DFT results

- orthorhombic Co6NiMnB4 (No. 38): PBEsol (remark: another spin order may be lower) net magnetic moment 6.27 μB per formula unit
- tetragonal GaCd2CuSe4 (No. 121): HSE06+D3 total spin moment 0.00 μB/formula unit
- monoclinic Cu3AsSe2S2 (No. 5): B3LYP net magnetisation per formula unit 0.00 Bohr magnetons
- trigonal GaAuPd2O5 (No. 164): r2SCAN (remark: the magnetic order is undecided) total magnetic moment per formula unit 0.04 μB
- sulvanite-type NbCu3S4: r²SCAN+rVV10 total magnetic moment 0.00 μB per formula unit
- α-Mg2C3: HSE06 total spin moment 0.00 μB per formula unit
- orthorhombic LaPO (No. 63): r2SCAN net magnetic moment 0.00 μB/formula unit
- monoclinic RuBiTe (No. 14): r2SCAN total spin moment per formula unit 0.00 μB